We ran optB86b-vdW+SOC on tetragonal Ti₂AlSi (P4/mmm) and found that its calculated E_gap is 0.00 eV.

We ran DFT (r2SCAN) on tetragonal ZrCo₄Ge₂ (P4₂/mnm) (remark: metallic, and in good metals electrons carry most of the heat) and found that its bulk-to-shear modulus ratio is 2.88, its P-wave velocity VP is 5.49 km/s, its shear wave velocity is 2.67 km/s, its average sound speed v_avg is 3.00 km/s, its characteristic Debye temperature Θ is 377 K and its minimum phonon thermal conductivity is 1.1 W m-1 K-1.

We ran r2SCAN+D4 on dwornikite (NiSO₄·H₂O) and found that its Ni spin magnetic moment ms is 1.69 μB.

When rhombohedral Ca₄MgGa₂ (R3̄m) is calculated with DFT (r2SCAN) (remark: metallic, and in good metals electrons carry most of the heat), the bulk-to-shear modulus ratio is 2.20, the P-wave velocity VP is 4.33 km/s, the shear wave velocity is 2.30 km/s, the average sound speed v_avg is 2.57 km/s, the characteristic Debye temperature Θ is 250 K and the minimum phonon thermal conductivity is 0.53 W m-1 K-1.

When tetragonal Hf₇ZrO₁₆ (I4̄m2) is calculated with r2SCAN shifted to the HSE06 gap, the direct optical absorption onset E_onset at 1 μm⁻¹ is 6.30 eV, the calculated absorption onset relative to the band gap is 0.08 eV, the direct optical absorption onset E_onset at 10 μm⁻¹ is 6.50 eV, the linear absorption coefficient (direct transitions, 589 nm) is 0.00 per μm and the ideal PCE at 0.5 μm absorber thickness (direct transitions only) is 0.0 %.

We ran DFT (r2SCAN) on monoclinic Cr₃GaN (P2₁/m) and found that its total magnetic moment per atom is 0.00 μ_B/atom.

When hexagonal Nb₂PdAl₃ (P6₃/mmc) is calculated with DFT (r2SCAN) (remark: metallic, and in good metals electrons carry most of the heat), the carrier thermal conductivity at room temperature according to the Wiedemann–Franz law is 43 W m-1 K-1, the bulk-to-shear modulus ratio is 1.56, the P-wave velocity VP is 6.87 km/s, the shear wave velocity is 4.04 km/s, the average sound speed v_avg is 4.48 km/s, the characteristic Debye temperature Θ is 533 K and the minimum phonon thermal conductivity is 1.3 W m-1 K-1.

We ran DFT (r2SCAN) on Sc4Ag3Au2 (P-3m1) and found that its shear modulus is 20.2 GPa, its Young's modulus E is 56.5 GPa, its Poisson coefficient is 0.40, its volumetric mass density is 8.50 g cm⁻³, its bulk modulus −V(∂P/∂V) is 91.4 GPa and its universal anisotropy index A^U is 3.1.